First-principles data

Task: estimate the DFT (r2SCAN) result for CSi2 in P3m1.
Answer: unit cell volume (Z = 4) 152.8 Å³ and volume per atom 12.74 Å³

Q: What does DFT-PBE give for Al6P3Sb2As in C2?
A: The unit cell volume is 579.1 Å³ and the number of formula units Z is 2.

Q: What does rVV10 give for bismuth sulfide (Bi2S3) in C2/c?
A: The unit cell volume (20 atoms) is 570.5 Å³.

Task: estimate the DFT (r2SCAN) result for Ba2RhPtZn6 in Fm-3m.
Answer: unit cell volume (40 atoms) 926.8 Å³

Q: What does DFT (r2SCAN) give for BaAuIn6 in P4/mmm?
A: The unit cell volume (Z = 1) is 220.2 Å³.

Task: estimate the DFT (r2SCAN) result for CaPtP in P2_13.
Answer: unit cell volume 241.4 Å³ and number of formula units Z 4

Task: estimate the DFT (r2SCAN) result for CmCl3 in P6_3/m.
Answer: unit cell volume 199.8 Å³ and number of atoms in the cell 8

Q: What does DFT (r2SCAN) give for Ba2MnTeO6 in Fm-3m (remark: not the ground state)?
A: The unit cell volume is 556.1 Å³ and the number of formula units Z is 4.

Q: What does MACE-MPA-0+D3(BJ) (machine-learned potential) give for Pb3ZrTi2O9 in Cm?
A: The unit cell volume (30 atoms) is 406.2 Å³.

Task: estimate the r2SCAN+rVV10 result for CdInSbTe in Cc.
Answer: unit cell volume (Z = 4) 557.0 Å³

Q: What does r2SCAN+rVV10 give for HgI4 in C222?
A: The unit cell volume (Z = 2) is 439.3 Å³.

Q: What does DFT (r2SCAN) give for La2SnTe in I4_1/amd?
A: The unit cell volume (16 atoms) is 565.3 Å³ and the volume per atom is 35.33 Å³.

Q: What does DFT-PBE give for Mg2Zn2SeTe3 in Pmm2?
A: The unit cell volume is 241.5 Å³, the number of atoms in the cell is 8 and the volume per atom is 30.19 Å³.

Task: estimate the MACE-MPA-0 (machine-learned potential) result for MnFe2CuGe2 in P3m1.
Answer: unit cell volume (6 atoms) 76.72 Å³

Q: What does DFT-PBEsol give for Cr3MnO8 in Cm?
A: The unit cell volume is 257.1 Å³ and the number of formula units Z is 2.

Task: estimate the DFT-PBEsol result for D019 Fe3Ga.
Answer: unit cell volume (Z = 2) 92.32 Å³